{"compound": "Co2PoO3Cl2", "space_group": "P21/m, #11", "method": "r2SCAN+U+rVV10", "hole effective mass along b [m_e]": 1.2, "hole effective mass along c [m_e]": 5.3, "hole effective mass along a* [m_e]": 38}
{"compound": "Na3Ag3W2O6F6", "space_group": "R-3, #148", "system": "point defect Nb_W", "method": "r2SCAN with HSE06 band edges", "remark": "further charges may be stable", "number of unpaired electrons per defect of charge 0": 1, "number of unpaired electrons per defect of charge -1": 0.00}
{"compound": "AgCdGaTe3", "space_group": "Cm, #8", "method": "HSE06", "maximum directional lattice thermal conductivity κ_lat at T = 300 K (BTE with HSE06 force constants) [W/m·K]": 2.37}
{"compound": "Y3Cu2Zn7", "space_group": "R-3m, #166", "method": "r²SCAN", "ħω_p [eV]": 4.58, "v_F,rms [×10⁵ m/s]": 5.05, "ρλ [×10⁻¹⁶ Ω m²]": 12.7, "min. plasma freq. [eV]": 4.03, "largest principal plasma frequency [eV]": 4.84, "figure of merit ρλ along the optimal transport axis [×10⁻¹⁶ Ω m²]": 11.6}
{"compound": "NaCrTiS4", "space_group": "Cm, #8", "system": "at 10 GPa", "method": "LAK", "largest local spin magnetic moment μ_spin [μ_B]": 2.871}
{"compound": "SrYSnSb3", "space_group": "Pm, #6", "method": "r²SCAN", "volume per atom [Å³/atom]": 32.6}
{"compound": "ScIn", "space_group": "P4/mmm", "method": "r²SCAN", "per-atom electron population of the occupied Sc(3d) states": 1.9, "mean energy of the filled scandium 3d states measured from the Fermi level [eV]": -1.44, "per-atom electron population of the occupied In(5s) states": 1.1, "mean energy of the filled indium 5s states measured from the Fermi level [eV]": -5.93, "per-atom electron population of the occupied In(5p) states": 2.5, "mean energy of the filled indium 5p states measured from the Fermi level [eV]": -2.56}
{"compound": "Y3Rh", "space_group": "Pnma, #62", "method": "r²SCAN", "net magnetization [μB/atom]": 0.13}
{"compound": "HgGa4P4Se", "space_group": "R3m", "system": "(11-20) surface, ending in HgGa4P4Se over HgGa4P4Se", "method": "r²SCAN", "surface energy σ [J m⁻²]": 0.66}
{"compound": "Mg2ZnTe3", "space_group": "Cc", "method": "r2SCAN+rVV10 and r2SCAN", "max. longitudinal piezo coefficient e [C/m²]": 0.11, "highest longitudinal piezoelectric charge constant d [pC/N]": 2.4, "maximum shear piezoelectric response d_shear [pC/N]": 4.3, "magnitude of the piezoelectric charge constant under hydrostatic pressure [pC/N]": 0.1, "maximum longitudinal piezoelectric voltage coefficient g_33* [mV m/N]": 32.8, "highest electromechanical coupling constant K² (thickness mode) [%]": 0.2}
{"compound": "MgPuO4", "space_group": "P21/c, #14", "method": "r²SCAN", "volume per atom [Å³/atom]": 12.8}
{"compound": "La2Zn6Ga3", "space_group": "P-62m, #189", "method": "r²SCAN", "⟨q_Bader⟩(La) [e]": 1.45, "⟨q_Bader⟩(Zn) [e]": -0.16, "⟨q_Bader⟩(Ga) [e]": -0.65}
{"compound": "La5Co2In", "space_group": "Immm, #71", "method": "r²SCAN", "E_form [eV per atom]": -0.10}
{"compound": "Sc2NiSe", "space_group": "Cmcm", "method": "r²SCAN", "reflectivity (450 nm) [%]": 37, "reflectivity (550 nm) [%]": 39, "reflectivity (633 nm) [%]": 40, "reflectivity (650 nm) [%]": 40}
{"compound": "As2OS2", "space_group": "C2/m, #12", "method": "LDA", "remark": "doubtful: it includes the strain energy of another functional's geometry", "E_form [eV per atom]": -0.63}
{"compound": "SrZrSi2O7", "space_group": "P21/c", "system": "electrons", "method": "r2SCAN + SOC", "remark": "The electrons are so heavy that they may hop rather than move in bands, which the calculation assumes", "Seebeck coefficient (1e+18 cm⁻³ doping, 300 K) [μV K⁻¹]": -701, "Seebeck coefficient (1e+19 cm⁻³ doping, 300 K) [μV K⁻¹]": -503, "Seebeck coefficient (1e+20 cm⁻³ doping, 300 K) [μV K⁻¹]": -305, "Seebeck coefficient (1e+21 cm⁻³ doping, 300 K) [μV K⁻¹]": -111}